Simulation summary

## CoNiSi2 (P4/mmm)
PBE results
cell volume: 44.01 Å³
number of formula units Z: 1
volume per atom: 11.00 Å³

## monoclinic Cu₂MgIn₂S₅ (copper magnesium indium sulfide) (Cm)
vdW-DF-cx results
cell volume (20 atoms): 427.8 Å³

## trigonal CdHgSSe (P3m1)
LDA results
cell volume: 104.6 Å³
number of atoms in the cell: 4
volume per atom: 26.16 Å³

## monoclinic Mg₂Cd₃ZnS₆ (magnesium cadmium zinc sulfide) (P2/m)
PET-OMAD-S (machine-learned potential) results
cell volume (12 atoms): 221.7 Å³

## TlCuO (C2/c)
r2SCAN+U results
cell volume (Z = 16): 949.0 Å³

## B2 NiAl (Pm-3m)
PBEsol results
cell volume: 23.47 Å³
number of formula units Z: 1
volume per atom: 11.73 Å³

## orthorhombic KAsS₂ (P2₁2₁2₁)
r²SCAN results
cell volume (Z = 4): 455.2 Å³

## cubic TiTaVRh intermetallic (F4̄3m)
LDA results
cell volume (Z = 4): 230.7 Å³